First-principles data

Within r²SCAN, Lu2Si2O7 (space group C2/m) (at 12 GPa) (remark: without LO-TO splitting) is found to have a highest optical phonon frequency at Γ of 1149 cm⁻¹.

A random solid solution of Ba3V0.5Nb1.5O8 (space group R-3m, No. 166) was studied in HSE, where its calculated band-gap energy (incl. SOC) equals 5.63 eV.

Within HSE, MgSn2O5 (space group Cc, No. 9) is found to have a cell volume per atom of 11.8 Å^3/atom.

PbLaO2Cl (space group P21/m) was studied in r²SCAN, where its VB1–VB2 splitting equals 0.71 eV.